Calculated properties

- triclinic C9H5O5Re (P-1, #2): r²SCAN+rVV10 electric field gradient Vzz at Re 9.18 ×10²¹ V/m², asymmetry parameter of the electric field gradient at Re 0.46, abs(CQ) for Re 430 MHz, maximum rhenium nuclear quadrupole resonance (NQR) frequency 124 MHz
- tetragonal B2CaCo2N (I4/mmm, #139): r2SCAN electric field gradient Vzz at Ca -0.04 ×10²¹ V/m², electric field gradient Vzz at Co 1.98 ×10²¹ V/m², asymmetry parameter of the electric field gradient at Co 0.00, abs(CQ) for Co 20.1 MHz, maximum cobalt nuclear quadrupole resonance (NQR) frequency 4.31 MHz, electric field gradient Vzz at B -0.93 ×10²¹ V/m²
- orthorhombic CaFe2O10P2 (Fddd, #70): r²SCAN+U electric field gradient Vzz at P 1.19 ×10²¹ V/m², asymmetry parameter of the electric field gradient at P 0.22
- orthorhombic InIr2Zr (Pmmm, #47): r2SCAN electric field gradient Vzz at Zr -4.73 ×10²¹ V/m², asymmetry parameter of the electric field gradient at Zr 0.24, abs(CQ) for Zr 20.1 MHz, maximum zirconium nuclear quadrupole resonance (NQR) frequency 5.97 MHz, asymmetry parameter of the electric field gradient at In 1
- orthorhombic La2Pt3Sb (Fmmm, #69): r2SCAN electric field gradient Vzz at Sb -14.7 ×10²¹ V/m², asymmetry parameter of the electric field gradient at Sb 0.06, abs(CQ) for Sb 193 MHz, maximum antimony nuclear quadrupole resonance (NQR) frequency 57.8 MHz
- orthorhombic BiNSc4Sn (Cmcm, #63): r2SCAN electric field gradient Vzz at Sn -2.88 ×10²¹ V/m², asymmetry parameter of the electric field gradient at Sn 0.06, electric field gradient Vzz at Bi -5.34 ×10²¹ V/m², asymmetry parameter of the electric field gradient at Bi 0.26, abs(CQ) for Bi 54.5 MHz, maximum bismuth nuclear quadrupole resonance (NQR) frequency 9.03 MHz
- monoclinic CrFeRbTe3 (P21/m, #11): r²SCAN+rVV10 electric field gradient Vzz at Rb -2.77 ×10²¹ V/m², asymmetry parameter of the electric field gradient at Rb 0.52, abs(CQ) for Rb 8.95 MHz, maximum rubidium nuclear quadrupole resonance (NQR) frequency 4.67 MHz, electric field gradient Vzz at Fe -3.97 ×10²¹ V/m², asymmetry parameter of the electric field gradient at Fe 0.58
- monoclinic MnNa2Se6V2 (C2/m, #12): r2SCAN electric field gradient Vzz at Na -0.55 ×10²¹ V/m², asymmetry parameter of the electric field gradient at Na 0.38, abs(CQ) for Na 1.38 MHz, maximum sodium nuclear quadrupole resonance (NQR) frequency 0.706 MHz, electric field gradient Vzz at Mn 2.92 ×10²¹ V/m², asymmetry parameter of the electric field gradient at Mn 0.62
- hexagonal BaLa4O13Si3 (P63, #173): r2SCAN electric field gradient Vzz at Ba -7.89 ×10²¹ V/m², asymmetry parameter of the electric field gradient at Ba 0.00, abs(CQ) for Ba 45.0 MHz, maximum barium nuclear quadrupole resonance (NQR) frequency 22.5 MHz, electric field gradient Vzz at Si 0.80 ×10²¹ V/m², asymmetry parameter of the electric field gradient at Si 0.77
- orthorhombic H5RuY (Immm, #71): r2SCAN electric field gradient Vzz at Y 9.31 ×10²¹ V/m², asymmetry parameter of the electric field gradient at Y 0.24, electric field gradient Vzz at Ru 26.0 ×10²¹ V/m², asymmetry parameter of the electric field gradient at Ru 0.24, abs(CQ) for Ru 289 MHz, maximum ruthenium nuclear quadrupole resonance (NQR) frequency 85.7 MHz
- tetragonal Mn2Pd9Y (P4/mmm, #123): r2SCAN electric field gradient Vzz at Y -0.68 ×10²¹ V/m², asymmetry parameter of the electric field gradient at Y 0.00, electric field gradient Vzz at Mn -0.20 ×10²¹ V/m², asymmetry parameter of the electric field gradient at Mn 0.00, abs(CQ) for Mn 1.56 MHz, maximum manganese nuclear quadrupole resonance (NQR) frequency 0.469 MHz
- K2Ag2HfS4 (C222): r²SCAN+rVV10 electric field gradient Vzz at K 0.76 ×10²¹ V/m², asymmetry parameter of the electric field gradient at K 0.75, abs(CQ) for K 1.11 MHz, maximum potassium nuclear quadrupole resonance (NQR) frequency 0.605 MHz, electric field gradient Vzz at Hf -2.33 ×10²¹ V/m², asymmetry parameter of the electric field gradient at Hf 0.39
- monoclinic LaO11Ta3Ti (C2, #5): r2SCAN electric field gradient Vzz at Ti 4.39 ×10²¹ V/m², asymmetry parameter of the electric field gradient at Ti 0.89, abs(CQ) for Ti 26.2 MHz, maximum titanium nuclear quadrupole resonance (NQR) frequency 5.14 MHz
- orthorhombic B2CoW2 (Immm, #71): r2SCAN electric field gradient Vzz at W 4.01 ×10²¹ V/m², asymmetry parameter of the electric field gradient at W 0.66, electric field gradient Vzz at Co 4.12 ×10²¹ V/m², asymmetry parameter of the electric field gradient at Co 0.48, abs(CQ) for Co 41.8 MHz, maximum cobalt nuclear quadrupole resonance (NQR) frequency 8.75 MHz
- La2Sc3Ga4 (P21/c): r2SCAN electric field gradient Vzz at La -8.04 ×10²¹ V/m², asymmetry parameter of the electric field gradient at La 0.94, abs(CQ) for La 40.0 MHz, maximum lanthanum nuclear quadrupole resonance (NQR) frequency 7.77 MHz
- rhombohedral Cl2La2Se (R-3m, #166): r²SCAN+rVV10 electric field gradient Vzz at Cl -1.48 ×10²¹ V/m², asymmetry parameter of the electric field gradient at Cl 0.00, abs(CQ) for Cl 2.91 MHz, maximum chlorine nuclear quadrupole resonance (NQR) frequency 1.46 MHz